DFT results

## UO3 [Cmcm]
r²SCAN+rVV10 results
net magnetic moment: 0.00 μB per atom

## CuInS2 [P-4m2], on the lattice of CuInSe2
HSE12s results
computed band gap: 1.03 eV
measured: unstrained CuInS2 (chalcopyrite, I-42d): band gap 1.55 eV

## A15 V₃Ga
r²SCAN+rVV10 results
spin moment of V: 1.14 μB

## tetragonal Sc₃Rh₄Cu [#123]
r2SCAN results
density: 8.20 g/cm³
energy above competing phases: 30 meV/atom
cohesive energy: 5.53 eV/atom
states at Fermi level: 0.42 per eV per atom

## monoclinic Li₆Tl₃In [#11]
r2SCAN results
unscreened plasma energy of free electrons: 4.93 eV
least unscreened plasma energy over polarisations: 4.50 eV
lowest plasmon: 10.55 eV
plasmonic quality −ε1/ε2 at 633 nm: 1.4
sunlight absorbed by an opaque piece: 19 %
daylight through a 10 nm film: 23 %

## monoclinic Ca₃MoO₆ [#14], for T = 300 K
r2SCAN results
frequency below which heat is carried in 100 nm grains (50%): 81 cm-1
frequency below which heat is carried in 100 nm grains (90%): 317 cm-1

## hexagonal Zr₂TaAlB₈ [#191]
r2SCAN results
elastic constant (C11): 581 GPa
elastic constant (C12): 64.6 GPa
elastic constant (C13): 112 GPa
elastic constant (C33): 426 GPa
elastic constant (C44): 117 GPa

## monoclinic Sn₃GeSe₄ [#6]
LDA results
remark: without LO-TO splitting
highest zone-center phonon frequency: 202 cm⁻¹